Simulation summary

Formula & Symmetry & Case & Functional & Remark & Formation energy [eV atom⁻¹] \\
\hline
Ba₂HFI₂ & P4̄m2 & 1/1 SL & PBEsol & - & -2.2 \\
Co₂VSi₃ & P4̄m2 & - & r²SCAN & - & -0.4 \\
V4I3Br5 & Cm & - & r2SCAN+D3(BJ) & not the ground state & -1.3 \\
CuMg₆MnO₈ & P4/mmm & - & r2SCAN+U & - & -2.6 \\
InGeAsS & R3m & - & r²SCAN & - & -0.4 \\
Ti₂W₂CN & Imm2 & - & PBEsol & - & -0.6 \\
MnCo₂Tl₃ & P4/mmm & - & r²SCAN & doubtful & 0.6 \\
Ni₈Si & I4/mmm & - & r²SCAN & - & -0.2 \\